Computed values

[r²SCAN] NiCuZn2 [P4/mmm]: distance between the nearest copper and zinc atoms = 2.53 Å, distance between the nearest nickel and zinc atoms = 2.53 Å
[HSE] Cu2CdSnSeS3 (010) surface [Cm], outermost layer CdSnSeS, subsurface CuS, from the bulk band edges: surface electron affinity = 4.62 eV